DFT results

Sc2GaAl [Fm-3m] by r²SCAN -> volume of the conventional unit cell 302.7 Å³, number of formula units Z 4
Ba2Mg2CuAg [Imma] by r²SCAN -> unit cell volume (Z = 4) 746.2 Å³
Ir2NiSi6 [P-3m1] by GGA-PBEsol -> conventional cell volume (9 atoms) 130.7 Å³, volume per atom 14.53 Å³
GaTeCl [P21/m] by rVV10 -> cell volume (6 atoms) 179.7 Å³, volume per atom 29.95 Å³
Hf3TiO8 [Pmm2] by MACE-MPA-0+D3(BJ) (machine-learned potential) -> cell volume V 129.7 Å³, number of atoms in the cell 12, volume per atom 10.81 Å³
AgCu5 [P4/mmm] by SevenNet-0 (machine-learned potential) -> conventional cell volume 77.17 Å³, number of formula units Z 1, volume per atom 12.86 Å³
Ga2AlAs2Sb [P3m1] by GGA-PBEsol -> volume of the conventional unit cell (6 atoms) 148.5 Å³, volume per atom 24.75 Å³
YInSe3 [R3m] by vdW-DF3-opt2 -> unit cell volume (hexagonal axes) 426.1 Å³, number of formula units Z 3
AgV2(P2O7)2 [P-1] by r²SCAN+U -> cell volume 256.4 Å³, number of formula units Z 1, volume per atom 12.21 Å³
Hf3TiBi2P2 [P3m1] by r²SCAN -> volume of the conventional unit cell 165.2 Å³, number of atoms in the cell 8
AlFeO3 [R3c] by LDA (remark: not the ground state) -> unit cell volume (hexagonal axes, Z = 6) 270.3 Å³
ReGaSi [P4/nmm] by r²SCAN -> unit-cell volume (Z = 2) 81.60 Å³
Na2PdS2 [Cmc2_1] by r²SCAN+rVV10 -> unit-cell volume (Z = 4) 389.2 Å³
Mn2F3 [P-3m1] by r²SCAN+U -> unit cell volume (Z = 2) 134.2 Å³, volume per atom 13.42 Å³
MgSc2ZrO6 [R3] by AM05 -> unit cell volume (hexagonal axes, 30 atoms) 348.8 Å³
A15 Nb3Ge [Pm-3n] by GGA-PBE -> unit cell volume (8 atoms) 137.5 Å³
Ta2AsP [P-6m2] by GGA-PBEsol -> volume of the unit cell 65.02 Å³, number of atoms in the cell 4
Hf3Cu4Si2 [P-62m] by r²SCAN -> unit cell volume (9 atoms) 134.5 Å³, volume per atom 14.95 Å³
SrAg2Au [Cmcm] by r²SCAN -> volume of the unit cell (16 atoms) 368.5 Å³
Al3B3N4P2 [Amm2] by PET-OMat-S+D3(BJ) (machine-learned potential) -> unit cell volume 317.5 Å³, number of atoms in the cell 24
Zr4AgIn3 [P4/mmm] by optPBE-vdW -> unit cell volume (8 atoms) 174.2 Å³
ScAg4 [I4/m] by LDA -> cell volume V (Z = 2) 165.9 Å³
V4W3 [C2/m] by GGA-PBEsol -> unit cell volume 197.5 Å³, number of atoms in the cell 14, volume per atom 14.10 Å³
C12H4N2Se2 [P-1] by rVV10 -> unit cell volume (40 atoms) 508.6 Å³
YNi2B2C [I4/mmm] by MACE-MPA-0 (machine-learned potential) -> unit cell volume (12 atoms) 130.1 Å³
ErGdAg2Bi [P42/mnm] by PBE+U -> volume of the unit cell (20 atoms) 506.2 Å³, volume per atom 25.31 Å³
CdZnSe2 [P-4m2] by GGA-PBE -> unit cell volume 106.0 Å³, number of formula units Z 1
AgNbMoO6 [P1] by PBE0 -> cell volume 607.0 Å³, number of atoms in the cell 45, volume per atom 13.49 Å³
BaSrHfZrO6 [Pmmm] by LAK -> unit cell volume 146.9 Å³, number of formula units Z 1
RbLu(SeO4)2 [C2/m] by r²SCAN -> volume of the conventional unit cell (24 atoms) 429.4 Å³
Y2V3O9 [P2_1] by r²SCAN+U -> volume of the conventional unit cell (56 atoms) 637.8 Å³, volume per atom 11.39 Å³
RbK3Li12Si4O16 [I4/m] by GGA-PBEsol -> unit-cell volume 786.2 Å³, number of formula units Z 2